Calculated properties

According to r2SCAN+rVV10, RbAgTeCl6 (P312, trigonal) has a principal EFG component V_zz at the Rb site of -1.01 ×10²¹ V/m², an EFG asymmetry (Rb) of 0.00, an unsigned quadrupole coupling constant (QCC) of Rb of 3.26 MHz, a max. NQR freq. (Rb) of 1.63 MHz, a principal EFG component V_zz at the Ag site of 1.45 ×10²¹ V/m² and an EFG asymmetry (Ag) of 0.00.

According to r2SCAN+rVV10, P63/mmc Hf(0001) on P63/mcm Hf5Ge3(10-10) has an interface separation energy of 3.91 J m⁻², a d_min (film–substrate) of 2.79 Å and a contact potential of 0.84 eV.

According to DFT-r2SCAN, BiSc3(BO3)4 (R-3, rhombohedral) has a shear modulus of elasticity of 73 GPa and a Young's modulus of 191 GPa.

At the r2SCAN+rVV10 level, BaSrAuAl (R3m, rhombohedral) shows a principal EFG component V_zz at the Ba site of -5.02 ×10²¹ V/m², an EFG asymmetry (Ba) of 0.00, an unsigned quadrupole coupling constant (QCC) of Ba of 28.6 MHz, a max. NQR freq. (Ba) of 14.3 MHz, a principal EFG component V_zz at the Sr site of 0.79 ×10²¹ V/m² and an EFG asymmetry (Sr) of 0.00.